First-principles data

## V–CdTe (110) interface
r2SCAN results
energy per unit interface area: 0.77 J/m2